Computed values

When Ni4Au2Si7 in C2/m is calculated with PBE, the volume of the conventional unit cell is 366.9 Å³ and the number of formula units Z is 2.

We ran PBEsol on Pt₅Ag₄ in I4/mmm and found that its unit cell volume is 280.2 Å³ and its number of atoms in the cell is 18.

When Mn₃Au₃O₈ in R32 is calculated with PBE (remark: doubtful), the volume of the unit cell (hexagonal axes) is 547.1 Å³, the number of atoms in the cell is 42 and the volume per atom is 13.03 Å³.

We ran PBEsol on CsLuSc2Zr2N6 in P-3m1 and found that its volume of the unit cell (12 atoms) is 161.3 Å³ and its volume per atom is 13.44 Å³.

When cubic BaZrO3 in Pm-3m is calculated with PBE, the conventional cell volume is 75.75 Å³, the number of formula units Z is 1 and the volume per atom is 15.15 Å³.

When BaBe₂N₂ in I4/mmm is calculated with r²SCAN+rVV10, the conventional cell volume (10 atoms) is 108.3 Å³.

We ran r²SCANh on BeTiN₂ in P6₃mc and found that its conventional cell volume is 70.48 Å³ and its number of formula units Z is 2.

We ran r²SCAN+D3(BJ)-ATM on InGaTe₂ in P6̄m2 and found that its volume of the unit cell is 267.2 Å³ and its number of formula units Z is 2.

When SrEuIr₄Ge₄ in Cmmm is calculated with MACE-MPA-0 (machine-learned potential), the conventional cell volume is 386.2 Å³ and the number of formula units Z is 2.

When In₂Al₄N₃Sb₃ in P3m1 is calculated with rVV10, the unit-cell volume (Z = 1) is 237.6 Å³ and the volume per atom is 19.80 Å³.

When Rh₇Tl in Fm3̄m is calculated with r²SCAN+SOC, the volume of the conventional unit cell is 466.6 Å³ and the number of formula units Z is 4.

We ran PBE on Au₂SrSnO₄ in P3̄m1 and found that its volume of the unit cell is 144.3 Å³ and its number of formula units Z is 1.

When α-zirconium is calculated with LDA, the unit cell volume (2 atoms) is 43.66 Å³.

We ran revPBE+D3 on chalcopyrite zinc silicon phosphide in I4̄2d and found that its unit cell volume is 292.8 Å³ and its number of formula units Z is 4.

When CdHg2S2Se in Cmc21 is calculated with r2SCAN, the cell volume V (24 atoms) is 646.6 Å³.

We ran MACE-MPA-0 (machine-learned potential) on BaMgO₂ in P3₁21 and found that its unit cell volume is 211.0 Å³ and its number of atoms in the cell is 12.